Computed values

Ba4Mn3ThO12 [R-3m]
functional: HSE06
calculated band gap Eg: 4.08 eV

La2Pd2Sn [P4/mbm, #127]
functional: r2SCAN
calculated band gap Eg: 0.00 eV

Cu3Mn4S8 [Cm]
functional: HSE06
calculated band gap Eg: 0.00 eV

Al7P2As3N2 [R3m, #160]
functional: HSE06
calculated band gap Eg: 0.32 eV

Pu7SiCl12 [R-3, #148]
functional: r2SCAN+U
calculated band gap Eg: 0.00 eV

Lu3ScB8 [P6/mmm, #191], +2% biaxial strain in the (11-20) plane
functional: OFR2
calculated band gap Eg: 0.00 eV

Cs4Sn2Te7 [C2/c, #15]
functional: HSE06
calculated band gap Eg: 1.94 eV

Sr2(CN2)I2 [C2/m]
functional: HSE06
calculated band gap Eg: 5.00 eV